Simulation summary

| Crystal | Space group | Case | Method | Remark | Result | experiment |
|---|---|---|---|---|---|---|
| 2H-niobium diselenide | - | [11-20] axis strained uniaxially by +1% | PBEsol+DMFT | - | calculated band gap 0.0 eV | unstrained NbSe2 (2H, P63/mmc): band gap 0 eV (a metal, no gap) |
| FeKAsF6 | C2, No. 5 | - | r²SCAN+U | - | formation energy -2.5 eV per atom | - |
| AlIn4P4Sb | Imm2, No. 44 | under an applied pressure of 4 GPa | CHGNet 0.3.0 (machine-learned potential) | - | volume 25 Å³ per atom | - |
| amorphous Si18B49C6N27 (at.%, density 2.467 g/cm³) | - | - | r²SCAN+rVV10 | a learned potential made the glass | pressure -1.1 GPa | - |